{"compound": "hexagonal WC", "space_group": "P-6m2", "system": "(20-21) surface", "method": "r2SCAN", "specific surface energy [J/m^2]": 3.9, "measured": "WC (P-6m2): mean surface energy 2.8 J/m²"}
{"compound": "alpha-AlF3", "space_group": "R-3c", "system": "(10-14) surface, ending in F over AlF", "method": "r2SCAN", "specific surface energy [J/m^2]": 1.2}
{"compound": "Ti2Ru3Al", "space_group": "P4/mmm", "system": "(101) surface, 8.6 Å film", "method": "LDA (VWN)", "remark": "doubtful: it includes the strain energy of another functional's geometry", "specific surface energy [J/m^2]": 3.2}
{"compound": "Sr-Mg-Pt compound SrMgPt", "space_group": "Pnma", "system": "(001) facet", "method": "r2SCAN", "specific surface energy [J/m^2]": 0.8}
{"compound": "Li3Nb2N4", "space_group": "R-3m", "system": "(0001) surface", "method": "r2SCAN", "specific surface energy [J/m^2]": 0.3}
{"compound": "In4AsP3", "space_group": "P63mc", "system": "(20-23) surface", "method": "r2SCAN+rVV10", "specific surface energy [J/m^2]": 0.9}
{"compound": "Te17Se12 (01-1) surface", "space_group": "P1", "method": "r2SCAN+rVV10", "specific surface energy [J/m^2]": 0.3}
{"compound": "Ta-Nb-W compound TaNbW", "space_group": "Fmm2", "system": "(113) facet", "method": "PBEsol", "specific surface energy [J/m^2]": 2.8}
{"compound": "Co-Ir compound Co13Ir2", "space_group": "P-1", "system": "(023) facet", "method": "r2SCAN", "specific surface energy [J/m^2]": 2.3}
{"compound": "FrPbSb", "space_group": "C2/m", "system": "(110) surface, 8.6 Å film", "method": "HISS", "remark": "doubtful: it includes the strain energy of another functional's geometry", "specific surface energy [J/m^2]": 0.3}
{"compound": "scandium titanium hydride (ScTiH4)", "space_group": "R-3m", "system": "(0001) facet", "method": "r2SCAN+rVV10", "specific surface energy [J/m^2]": 1.4}
{"compound": "NiAs-type palladium monotelluride (20-21) surface", "method": "LDA", "specific surface energy [J/m^2]": 0.7}
{"compound": "titanium tantalum carbide (Ti5TaC6)", "space_group": "C2/m", "system": "(10-1) facet, Ti5TaC6 termination above Ti5TaC6", "method": "r2SCAN", "specific surface energy [J/m^2]": 1.7}
{"compound": "bismuth indium molybdenum oxide (Bi3InMo2O12)", "space_group": "C2/c", "system": "(110) facet, O termination above O, Mo, a half layer of O, O, O, Bi and Bi", "method": "r2SCAN", "specific surface energy [J/m^2]": 0.5}
{"compound": "scandium cobalt silicide (Sc2Co3Si)", "space_group": "P63/mmc", "system": "(10-10) facet, d_slab = 4.3 Å", "method": "PBEsol", "specific surface energy [J/m^2]": 2.2}
{"compound": "NiAl6TiO12", "space_group": "R3c", "system": "(10-11) surface", "method": "r2SCAN", "specific surface energy [J/m^2]": 1.7}
{"compound": "BaCaNi3Ge2", "space_group": "Pmma", "system": "(001) surface, no spin", "method": "r2SCAN", "specific surface energy [J/m^2]": 0.8}
{"compound": "V13Re2", "space_group": "P-1", "system": "(010) surface", "method": "r2SCAN", "specific surface energy [J/m^2]": 2.9}
{"compound": "rhodium iridium selenide (RhIrSe3)", "space_group": "P21/c", "system": "(111) facet", "method": "r2SCAN+rVV10", "specific surface energy [J/m^2]": 1.2}
{"compound": "Fe-Co compound FeCo8", "space_group": "I4/mmm", "system": "(100) facet, d_slab = 14.8 Å", "method": "r2SCAN", "remark": "doubtful: it includes the strain energy of another functional's geometry", "specific surface energy [J/m^2]": 2.8}
{"compound": "PbSn2SSe2", "space_group": "I4/mmm", "system": "(110) surface, 8.9 Å film", "method": "PBEsol", "specific surface energy [J/m^2]": 0.3}
{"compound": "YRh4Ge2", "space_group": "P42/mnm", "system": "(001) surface, 3.8 Å film", "method": "PBEsol", "specific surface energy [J/m^2]": 2.0}
{"compound": "Cd31SnSe24S8 (110) surface", "space_group": "Cm", "method": "r2SCAN", "specific surface energy [J/m^2]": 0.3}
{"compound": "Mo8O23", "space_group": "P2/c", "system": "(010) surface, ending in half a plane of O over 4 Mo", "method": "r2SCAN+U", "specific surface energy [J/m^2]": 0.2}
{"compound": "Sc-Ni compound Sc6Ni5", "space_group": "Immm", "system": "(100) facet, Sc6Ni5 termination above Sc6Ni5", "method": "r2SCAN", "specific surface energy [J/m^2]": 1.4}
{"compound": "Ta-Mo-Ir compound Ta2MoIr", "space_group": "P42/mmc", "system": "(210) facet", "method": "r2SCAN", "specific surface energy [J/m^2]": 2.9}
{"compound": "magnesium cadmium mercury telluride (MgCdHgTe3)", "space_group": "Cm", "system": "(010) facet, d_slab = 4.6 Å", "method": "r2SCAN", "specific surface energy [J/m^2]": 0.2}
{"compound": "BeZnPo2 (102) surface", "space_group": "I-42d", "method": "r2SCAN+rVV10", "specific surface energy [J/m^2]": 0.4}
{"compound": "Mo-Rh-Zn compound MoRh3Zn2", "space_group": "P4/mmm", "system": "(101) facet, d_slab = 8.2 Å", "method": "r2SCAN+SOC", "specific surface energy [J/m^2]": 2.3}
{"compound": "Sr2(O2)F2 (001) surface", "space_group": "C2/m", "system": "F termination above Sr", "method": "r2SCAN", "specific surface energy [J/m^2]": 0.5}
{"compound": "copper(II) gallate (001) surface", "space_group": "P21/m", "method": "r2SCAN+U+rVV10", "specific surface energy [J/m^2]": 1.1}
{"compound": "Sc2Cr2CSi2 (100) surface", "space_group": "C2/m", "system": "d_slab = 8.5 Å", "method": "SevenNet-0 (machine-learned potential)", "specific surface energy [J/m^2]": 2.3}